{"formula": "Ra(IO3)2", "sg": "#15", "xc": "r²SCAN", "I–O nearest-neighbor distance [Å]": 1.81, "Ra–O nearest-neighbor distance [Å]": 2.84}
{"formula": "LiSr3OsO6", "sg": "R-3c", "xc": "r²SCAN", "zz component of the Li electric-field-gradient tensor in its principal axis system [×10²¹ V/m²]": -0.071, "quadrupole asymmetry parameter for lithium": 0.00, "absolute value of the nuclear quadrupole coupling constant of lithium [MHz]": 0.068, "position of the highest-frequency peak in the lithium NQR spectrum [MHz]": 0.034, "zz component of the Sr electric-field-gradient tensor in its principal axis system [×10²¹ V/m²]": -4.36, "quadrupole asymmetry parameter for strontium": 0.94}
{"formula": "Mn2Ga5", "sg": "P4/mbm", "case": "(210) surface", "xc": "r²SCAN", "surface formation energy [J/m2]": 0.98}
{"formula": "Ni3Ag", "sg": "#221", "case": "lattice parameters set to Ni3In values", "xc": "r²SCAN", "mean distance to the closest neighbouring atom [Å]": 2.615, "average nearest-neighbor distance at the 12-coordinate Ag site [Å]": 2.615}